{"formula": "Th(NO₃)₂(OH)₂·2H₂O", "sg": "C2/c", "xc": "a search for surface states (r2SCAN)", "remark": "may differ on a face or cut of like energy", "calculated intrusion of empty surface bands into the bulk gap [eV]": 0.01, "calculated extent of occupied surface states into the band gap [eV]": 0.10, "calculated total extent of surface states into the band gap [eV]": 0.12}